Task: estimate the DFT-r2SCAN result for LaMg2Cu2Ge2 in R-3m, no. 166.
Answer: principal EFG component V_zz at the Ge site 2.44 ×10²¹ V/m², asymmetry parameter of the electric field gradient at Ge 0.00, abs(C_Q) for Ge 11.6 MHz and highest Ge NQR frequency 1.93 MHz